r2SCAN run on Pd8Zn2In (#12) finished: formation energy per atom = -0.42 eV per atom
r2SCAN run on NaSm3SiS7 (#173) finished: formation energy per atom = -1.89 eV per atom
PBEsol run on Sr4TeSe3 (#123) finished: formation energy per atom = -1.97 eV per atom
SevenNet-0 (machine-learned potential) run on V3IrGaTe8 (#160) finished: formation energy per atom = -0.35 eV per atom
r²SCAN+rVV10 run on C42H30N2O2 (P-1) finished: formation energy per atom = 0.05 eV per atom
r²SCAN+rVV10 run on Mo(Se1−xTex)2 (x = 0.8835) (#194), random alloy finished: formation energy per atom = -0.35 eV per atom
r2SCAN run on ScTi2NiIr2Al3 (#38) finished: formation energy per atom = -0.85 eV per atom
r2SCAN run on Ce3MnGaS7 (#173) finished: formation energy per atom = -1.90 eV per atom
HSE06 run on InGa2AlSb3As (Amm2) finished: formation energy per atom = -0.28 eV per atom
HSE06 run on LiLa2FeO6 (#148) finished: formation energy per atom = -2.54 eV per atom
PBEsol run on Cd3Ga3Si2SbO14 (#150) finished: formation energy per atom = -1.93 eV per atom
r2SCAN run on Sr3CaU2N6 (#12) finished: formation energy per atom = -1.41 eV per atom
r2SCAN run on TiNb6Pt (#38) finished: formation energy per atom = -0.24 eV per atom
r2SCAN run on Ta5Cr4Ru (#123) finished: formation energy per atom = -0.07 eV per atom
r2SCAN run on Ti3ZrBi2P2 (#187), P3m1 order with 23% unlike pairs (remark: doubtful: a label or description may not fit the structure that was computed) finished: formation energy per atom = -0.92 eV per atom
r2SCAN run on Cu2BeSiTe4 (#121) finished: formation energy per atom = -0.18 eV per atom